According to PET-MAD-S 1.6 (machine-learned potential), In4AsN3 (P-43m) has a unit-cell volume (8 atoms) of 146.6 Å³.
According to MACE-MPA-0 (machine-learned potential), Hf3Nb2Se10 (I4/mmm) has a unit-cell volume (Z = 2) of 684.9 Å³.
According to r2SCAN, V3Mo2Cr (Cmmm) has a unit cell volume (24 atoms) of 332.4 Å³.
According to PET-OMAD-S (machine-learned potential), Cd2ZnSe3 (P3m1) has a unit cell volume (Z = 1) of 157.0 Å³.
According to HSEsol, Ta2AuZn (P4/mmm) has a unit-cell volume of 64.71 Å³ and a number of formula units Z of 1.
According to r²SCAN+rVV10, ScInPo2 (R-3m) has a conventional cell volume (hexagonal axes, 12 atoms) of 388.3 Å³ and a volume per atom of 32.36 Å³.
At the r2SCAN level, KLa2RuO6 (C2/m) (remark: not the ground state) shows a cell volume V (20 atoms) of 300.8 Å³.
According to r²SCANh, Zn8Si8BiSb3As12 (C2) has a unit cell volume of 1466 Å³, a number of atoms in the cell of 64 and a volume per atom of 22.91 Å³.
According to r2SCAN, MgZnPtO4 (Imma) has a unit cell volume (Z = 4) of 307.4 Å³ and a volume per atom of 10.98 Å³.
At the EAM (force field) level, TiTaAl2 (P2/m) shows a volume of the unit cell of 70.05 Å³, a number of formula units Z of 1 and a volume per atom of 17.51 Å³.
At the r2SCAN level, ordered CoSi0.75Ge0.25 (R3) shows a conventional cell volume (hexagonal axes) of 261.2 Å³ and a number of atoms in the cell of 24.
At the r2SCAN level, ErAgW2O8 (C2/m) shows a cell volume V of 600.0 Å³ and a number of atoms in the cell of 48.
At the PBEsol level, RbNaPb2Sb2 (Cm) shows a volume of the unit cell of 428.1 Å³, a number of formula units Z of 2 and a volume per atom of 35.67 Å³.
At the MS0 level, Sn2PbSi5 (Cmm2) shows a volume of the conventional unit cell (16 atoms) of 406.7 Å³ and a volume per atom of 25.42 Å³.
According to r2SCAN, TaV3B6 (Amm2) has a unit cell volume of 175.4 Å³ and a number of formula units Z of 2.
At the r2SCAN level, B2S (I4_1/amd) shows a unit-cell volume (12 atoms) of 122.0 Å³ and a volume per atom of 10.17 Å³.
At the r2SCAN level, La3Pd4Sn4 (Immm) shows a volume of the conventional unit cell (Z = 2) of 514.6 Å³.
According to PBEsol, Ba2TaNbO6 (Fm-3m) has a unit-cell volume of 542.7 Å³, a number of atoms in the cell of 40 and a volume per atom of 13.57 Å³.
At the r2SCAN level, V3WAl2C2 (P3m1) shows a unit-cell volume of 97.44 Å³ and a number of atoms in the cell of 8.
At the PET-OMAD-S (machine-learned potential) level, Ti3Mo4 (C2/m) shows a unit-cell volume of 216.0 Å³ and a number of atoms in the cell of 14.
At the PBE+D3(BJ) level, AlBN2 (Imm2) shows a volume of the conventional unit cell of 307.2 Å³ and a number of atoms in the cell of 32.
At the r²SCAN+U level, FeSbO3 (P2_1/c) shows a unit cell volume (Z = 4) of 263.2 Å³.
At the HSE06 level, KCo2F6 (F-43m) shows a conventional cell volume of 499.0 Å³ and a number of atoms in the cell of 36.
At the r2SCAN level, ZrRuGe (Ima2) shows a unit cell volume (Z = 12) of 593.6 Å³.
At the PBE0 level, Rb3Sb2Br9 (P-3m1) shows a conventional cell volume of 538.6 Å³ and a number of formula units Z of 1.
At the r²SCAN+D3(BJ) level, PbP (P-3m1) shows a unit cell volume of 95.48 Å³ and a number of atoms in the cell of 4.
According to r2SCAN, Hf2TiN4 (R-3m) has a volume of the unit cell (hexagonal axes, Z = 3) of 239.4 Å³.
At the r2SCAN level, SrSc2S4 (I422) shows a cell volume (Z = 2) of 367.7 Å³.
According to PET-OMAD-S (machine-learned potential), MgZn2Ir (Fm-3m) has a volume of the conventional unit cell of 228.1 Å³ and a number of atoms in the cell of 16.
According to SevenNet-0 (machine-learned potential), TiIr2Ni (I-4m2) has a volume of the conventional unit cell of 109.1 Å³ and a number of atoms in the cell of 8.
According to r2SCAN, Hf5Zn3 (P4/mmm) has a unit-cell volume (8 atoms) of 151.6 Å³ and a volume per atom of 18.95 Å³.
According to HISS, CdSnPAs (I2_12_12_1) has a unit cell volume of 422.1 Å³, a number of atoms in the cell of 16 and a volume per atom of 26.38 Å³.